## Pd$_{5}$V(100) slab (#65), 3.8 Å thick
optPBE-vdW results
workfunction: 5.00 eV

## RuFe$_{3}$Sc$_{2}$ (#194)
r2SCAN + spin-orbit coupling results
orbital moment μ$_{L}$ of Sc for spins parallel to the c axis: -0.003 μ_B
orbital moment μ$_{L}$ of Sc for spins parallel to the a axis: -0.001 μ_B
orbital moment μ$_{L}$ of Ru for spins parallel to the a axis: 0.012 μ_B

## LaPt2SnSi (P4/nmm)
DFT (r2SCAN) results
mean atoms-in-molecules (AIM) basin volume for La: 20.9 Å3
mean atoms-in-molecules (AIM) basin volume for Pt: 24.1 Å3
mean atoms-in-molecules (AIM) basin volume for Sn: 20.3 Å3
mean atoms-in-molecules (AIM) basin volume for Si: 12.2 Å3

## Fe2WAl (Fm-3m)
DFT (r2SCAN) results
bulk modulus: 187 GPa